{"formula": "barium cobalt nickel telluride Ba₂CoNiTe₄", "sg": "P4mm", "xc": "PBE", "conventional cell volume (8 atoms) [Å³]": 235.7}
{"formula": "Pb2MnCuO4", "sg": "P4/mmm", "xc": "PET-OMat-S (machine-learned potential)", "unit cell volume (8 atoms) [Å³]": 122.3}
{"formula": "chalcopyrite copper gallium sulfide", "xc": "r²SCAN", "unit cell volume [Å³]": 297.4, "number of atoms in the cell": 16}
{"formula": "tantalum molybdenum gallium carbide Ta₃MoGa₂C₃", "sg": "R3m", "xc": "r2SCAN+rVV10", "cell volume V (hexagonal axes, 27 atoms) [Å³]": 358.3}